Q: What does DFT-r2SCAN give for Cs4AgBi intermetallic (space group C2/c, No. 15)?
A: The Ag-site Vzz is -8.35 ×10²¹ V/m², the asymmetry parameter η of the Ag EFG tensor is 0.04, the Bi-site Vzz is 11.7 ×10²¹ V/m², the asymmetry parameter η of the Bi EFG tensor is 0.82, the Bi quadrupolar coupling constant CQ (absolute value) is 119 MHz and the highest-frequency Bi NQR line is 18.8 MHz.

Task: estimate the r²SCAN+rVV10 result for lithium thallium mercury iodide (LiTlHg2I6) (space group R-3, No. 148).
Answer: Li-site Vzz 0.00 ×10²¹ V/m², Tl-site Vzz 0.32 ×10²¹ V/m², asymmetry parameter η of the Tl EFG tensor 0.00, I-site Vzz 54.4 ×10²¹ V/m², asymmetry parameter η of the I EFG tensor 0.35 and I quadrupolar coupling constant CQ (absolute value) 906 MHz

Q: What does r²SCAN+rVV10 give for ytterbium aluminum chloride (YbAl2Cl8) (space group I4_1/acd, No. 142)?
A: The Yb-site Vzz is 9.72 ×10²¹ V/m², the asymmetry parameter η of the Yb EFG tensor is 0.00, the Al-site Vzz is -1.06 ×10²¹ V/m², the asymmetry parameter η of the Al EFG tensor is 0.50, the Al quadrupolar coupling constant CQ (absolute value) is 3.75 MHz and the highest-frequency Al NQR line is 1.08 MHz.

Task: estimate the DFT-r2SCAN result for MgCoIn2 (space group Cmcm).
Answer: Mg-site Vzz 1.48 ×10²¹ V/m², asymmetry parameter η of the Mg EFG tensor 0.93, Mg quadrupolar coupling constant CQ (absolute value) 7.13 MHz, highest-frequency Mg NQR line 1.91 MHz, Co-site Vzz -2.81 ×10²¹ V/m² and asymmetry parameter η of the Co EFG tensor 0.71

Task: estimate the r²SCAN+rVV10 result for BaSn2Te4 (space group I422).
Answer: Te-site Vzz -40.6 ×10²¹ V/m² and asymmetry parameter η of the Te EFG tensor 0.51

Task: estimate the DFT-r2SCAN result for VMo7 intermetallic (space group P4/mmm, No. 123).
Answer: V-site Vzz -0.14 ×10²¹ V/m², asymmetry parameter η of the V EFG tensor 0.00, V quadrupolar coupling constant CQ (absolute value) 0.180 MHz and highest-frequency V NQR line 0.039 MHz

Q: What does DFT-r2SCAN give for Cr3FeIr12 intermetallic (space group P4/mmm, No. 123)?
A: The Fe-site Vzz is -0.64 ×10²¹ V/m² and the asymmetry parameter η of the Fe EFG tensor is 0.00.

Task: estimate the r²SCAN+rVV10 result for cesium potassium thallium iodide (CsK2TlI4) (space group P2/m, No. 10).
Answer: Cs-site Vzz 1.74 ×10²¹ V/m², asymmetry parameter η of the Cs EFG tensor 0.80, Cs quadrupolar coupling constant CQ (absolute value) 0.144 MHz, highest-frequency Cs NQR line 0.029 MHz, Tl-site Vzz -1.77 ×10²¹ V/m² and asymmetry parameter η of the Tl EFG tensor 0.61